Computed values

r2SCAN+rVV10 gives titanium bismuth oxide glass (Bi/(Ti+Bi) = 0.31) (remark: a learned potential made the glass) a harmonic specific heat at 500 K of 0.500 J g⁻¹ K⁻¹ and a harmonic specific heat at 600 K of 0.517 J g⁻¹ K⁻¹.
DFT-r2SCAN predicts that TlIn(CO3)2 in C2/c has an n-type DOS effective mass of 3.3 mₑ, an effective DOS Nc (T = 300 K) of 1.5e+20 cm^-3, an energy separation between the two lowest conduction bands of 0.04 eV, a hole mass of 7.0 mₑ, a hole DOS effective mass of 13 mₑ and a Nv at 300 K of 1.1e+21 cm^-3.
DFT-PBEsol predicts that ordered Sn₀.₅Ge₀.₅O₂ in No. 119 (under biaxial strain of -0.8% in the (001) plane) has a calculated minimum vertical band gap of 1.838 eV.
DFT-r2SCAN predicts that PdMgGd in No. 189 has an absorption cross section per unit volume of a small sphere in water from 400 to 700 nm of 25 μm²/μm³ and an absorption cross section per unit volume of a small sphere in water from 700 to 1350 nm of 5.5 μm²/μm³.